Computed values

[r2SCAN meta-GGA] Ti2NbGe in P4/mmm: real permittivity ε′ at 633 nm = -0.46, ε_2 at 633 nm = 26
[r2SCAN meta-GGA] Ni2S in C2/c: real permittivity ε′ at 633 nm = 1.8, ε_2 at 633 nm = 17
[r2SCAN meta-GGA] Sc3Pd2Zn4 in C2/m: real permittivity ε′ at 633 nm = -0.04, ε_2 at 633 nm = 15
[r2SCAN meta-GGA] Ca2Pd2Zn15 in R-3m: real permittivity ε′ at 633 nm = -15, ε_2 at 633 nm = 16
[r2SCAN meta-GGA] RuRhPt in Pmmn: real permittivity ε′ at 633 nm = -34, ε_2 at 633 nm = 37
[r2SCAN meta-GGA] ZrTi6Mo2 in P-3m1: real permittivity ε′ at 633 nm = -4.1, ε_2 at 633 nm = 18
[r2SCAN meta-GGA] ZrTaMn2Ir2Al2 in P-4m2: real permittivity ε′ at 633 nm = 7.8, ε_2 at 633 nm = 19
[r2SCAN meta-GGA] Ba2Pt4Zn5 in Fmmm: real permittivity ε′ at 633 nm = -3.4, ε_2 at 633 nm = 18
[r2SCAN meta-GGA] CaPtZn2 in Pnma: real permittivity ε′ at 633 nm = -5.7, ε_2 at 633 nm = 16
[r2SCAN meta-GGA] CaAgGa in C2/m: real permittivity ε′ at 633 nm = -7.4, ε_2 at 633 nm = 20
[r2SCAN meta-GGA] Sr2Pd2Ag3 in C2/m: real permittivity ε′ at 633 nm = -3.5, ε_2 at 633 nm = 11
[r2SCAN meta-GGA] Sc4Pt2Zn3 in P-3m1: real permittivity ε′ at 633 nm = -8.5, ε_2 at 633 nm = 14
[r2SCAN+U] LaNiO3 in Pm-3m: real permittivity ε′ at 633 nm = 1.6, ε_2 at 633 nm = 2.5
[r2SCAN meta-GGA] fcc Ir in Fm-3m: real permittivity ε′ at 633 nm = -21, ε_2 at 633 nm = 36
[r2SCAN meta-GGA] U4C2N in R-3m: real permittivity ε′ at 633 nm = 9.0, ε_2 at 633 nm = 17
[r2SCAN meta-GGA] YPd6Zn6 in Immm: real permittivity ε′ at 633 nm = -8.7, ε_2 at 633 nm = 14
[r2SCAN meta-GGA] Mg6IrZn12 in R-3: real permittivity ε′ at 633 nm = -19, ε_2 at 633 nm = 23
[r2SCAN meta-GGA] FeAl2 in Fd-3m: real permittivity ε′ at 633 nm = 7.7, ε_2 at 633 nm = 25
[r2SCAN meta-GGA] Y3Mg2Au3 in P63/mcm: real permittivity ε′ at 633 nm = -9.8, ε_2 at 633 nm = 18
[r2SCAN meta-GGA] Y3ScNi8 in R3m: real permittivity ε′ at 633 nm = -11, ε_2 at 633 nm = 27
[r2SCAN meta-GGA] La3Al4Sn2 in P-62m: real permittivity ε′ at 633 nm = 2.2, ε_2 at 633 nm = 30
[r2SCAN meta-GGA] CaMgZn17 in R3m: real permittivity ε′ at 633 nm = -19, ε_2 at 633 nm = 35
[r2SCAN meta-GGA] ZrBe2 in P6/mmm: real permittivity ε′ at 633 nm = -6.6, ε_2 at 633 nm = 12
[r2SCAN+rVV10] Y4SnSbTe2 in P2/m: real permittivity ε′ at 633 nm = 7.1, ε_2 at 633 nm = 9.7
[r2SCAN meta-GGA] PdAuO2 in P63/mmc: real permittivity ε′ at 633 nm = 7.7, ε_2 at 633 nm = 5.2
[r2SCAN meta-GGA] Pd8ZnSb2 in C2/m: real permittivity ε′ at 633 nm = -4.7, ε_2 at 633 nm = 19
[r2SCAN meta-GGA] Y4AgGa12 in Im-3m: real permittivity ε′ at 633 nm = -12, ε_2 at 633 nm = 28
[r2SCAN meta-GGA] ScCo4Sn in F-43m: real permittivity ε′ at 633 nm = -8.5, ε_2 at 633 nm = 42
[r2SCAN meta-GGA] CaAg5Zn7 in Imm2: real permittivity ε′ at 633 nm = -21, ε_2 at 633 nm = 8.4
[r2SCAN meta-GGA] BaCuZnGa2 in I-4m2: real permittivity ε′ at 633 nm = -5.1, ε_2 at 633 nm = 15
[r2SCAN meta-GGA] C14 ScFe2: real permittivity ε′ at 633 nm = 0.04, ε_2 at 633 nm = 24
[r2SCAN meta-GGA] La2YAg5 in I4/mmm: real permittivity ε′ at 633 nm = -8.4, ε_2 at 633 nm = 14